DFT results

1. Be substituting for In at the TiN(001)/InP(001) interface, 1.43 x 10^14 cm^-2: r2SCAN (remark: the reference site may not be converged; an idealized interface; this method failed its lab check on Si and Ge) interfacial segregation energy relative to bulk InP -0.65 eV
2. bismuth occupying the germanium site at the interface of GaAs grown on (001)-oriented germanium, 1.55 x 10^14 cm^-2: r2SCAN segregation energy relative to bulk germanium -0.12 eV
3. carbon replacing silicon at the interface between TiSi(111) and Si(001), 1.12 x 10^14 cm^-2: r2SCAN (remark: another sort of site lies lower; an idealized interface; this method failed its lab check) segregation energy relative to bulk silicon -1.08 eV, interfacial segregation energy relative to bulk TiSi -1.58 eV, partition energy in TiSi relative to Si 0.50 eV, ΔΦ$_{Bn}$ (doped − undoped) 0.01 eV
4. substitutional Sn impurity (Ge or Si site) at the Ge-on-Si(111) interface, 1.95 x 10^14 cm^-2: HSE06 segregation energy relative to bulk silicon -0.07 eV, segregation energy relative to bulk germanium -0.10 eV, impurity energy in bulk germanium relative to bulk silicon 0.03 eV, band offset shift (Ge − Si) -0.01 eV
5. hydrogen in an interstitial site at the interface of a CoSi$_2$(001) film on Si(001), the interface having half a plane of Co atoms, 0.84 x 10^14 cm^-2: r2SCAN (remark: the contact is strongly strained; an idealized interface; this method failed its lab check) segregation energy relative to bulk silicon -1.87 eV, interfacial segregation energy relative to bulk CoSi$_2$ -0.98 eV
6. Bi substituting for As or P at the In$_{0.5}$Ga$_{0.5}$P/GaAs(001) interface, 1.56 x 10^14 cm^-2: r2SCAN interfacial segregation energy relative to bulk GaAs 0.00 eV, interfacial segregation energy relative to bulk In$_{0.5}$Ga$_{0.5}$P -0.14 eV, site-energy difference ΔE (In$_{0.5}$Ga$_{0.5}$P interior − GaAs interior) 0.14 eV, change in band lineup (In$_{0.5}$Ga$_{0.5}$P minus GaAs) 0.00 eV
7. S_As at the Pt(001)/GaAs(001) interface, 1.56 x 10^14 cm^-2: HSE06 (remark: the reference site may not be converged; an idealized interface; the same calculation in r2SCAN failed its lab check on Si and Ge) interfacial segregation energy relative to bulk GaAs -1.27 eV
8. Bi substituting for Ge or Si at the SiO$_2$/Si$_{0.75}$Ge$_{0.25}$(001) interface, 1.66 x 10^14 cm^-2: r2SCAN (remark: the reference site may not be converged; an idealized interface; this method failed its lab check) interfacial segregation energy relative to bulk Si$_{0.75}$Ge$_{0.25}$ -0.04 eV
9. In_(Ge,Si) at the NiSi$_{0.5}$Ge$_{0.5}$(10$\bar{1}$)/Si$_{0.5}$Ge$_{0.5}$(111) interface, 0.94 x 10^14 cm^-2: r2SCAN (remark: an idealized interface; this method failed its lab check) interfacial segregation energy relative to bulk Si$_{0.5}$Ge$_{0.5}$ -1.25 eV, interfacial segregation energy relative to bulk NiSi$_{0.5}$Ge$_{0.5}$ -0.64 eV, ΔΦ$_{Bn}$ (doped − undoped) 0.05 eV
10. chlorine in an interstitial site at the Si(001)/C49-TiSi$_2$(010) interface, 1.69 x 10^14 cm^-2: r2SCAN (remark: another sort of site lies lower; the contact is strongly strained; a lone dopant may differ; an idealized interface; this method failed its lab check) segregation energy relative to bulk silicon -3.38 eV, difference in dopant formation energy, interface minus bulk C49-TiSi$_2$ -6.84 eV, partitioning energy of the impurity between C49-TiSi$_2$ and Si, referenced to bulk Si 3.46 eV
11. As substituting for N at the In$_{0.25}$Ga$_{0.75}$N/GaN(0001) heterointerface, 2.85 x 10^14 cm^-2: r2SCAN interfacial segregation energy relative to bulk GaN -0.46 eV, interfacial segregation energy relative to bulk In$_{0.25}$Ga$_{0.75}$N -0.15 eV, site-energy difference ΔE (In$_{0.25}$Ga$_{0.75}$N interior − GaN interior) -0.31 eV, change in band lineup (In$_{0.25}$Ga$_{0.75}$N minus GaN) -0.13 eV
12. C in place of Si at the interface of Ag(111) on Si(111), 1.95×10¹⁴ per cm²: HSE06 (remark: an idealized interface; the same calculation in r2SCAN failed its lab check) segregation energy relative to bulk silicon -0.16 eV, ΔΦ$_{Bn}$ (doped − undoped) -0.08 eV
13. B_Si at the B-type CoSi$_2$/Si(111) interface, 1.95 x 10^14 cm^-2: HSE06 (remark: another sort of site lies lower; the contact is strongly strained; a lone dopant may differ; an idealized interface; the same calculation in r2SCAN failed its lab check) segregation energy relative to bulk silicon -0.26 eV, interfacial segregation energy relative to bulk CoSi$_2$ -0.42 eV, partition energy in CoSi$_2$ relative to Si 0.16 eV
14. nickel substitution for cobalt at the seven-fold CoSi$_2$(001)/Si(001) interface, 1.69 x 10^14 cm^-2: r2SCAN (remark: the contact is strongly strained; an idealized interface; this method failed its lab check) interfacial segregation energy relative to bulk CoSi$_2$ -0.18 eV